Simulation summary

r2SCAN+rVV10 predicts that α-titanium phosphate (Ti(HPO4)2·H2O) has an energy of the self-trapped electron level below the conduction band edge of 1.81 eV, an electron self-trapping energy of 0.83 eV and an E_CBM − E_level for an electron self-trapped on titanium of 1.81 eV.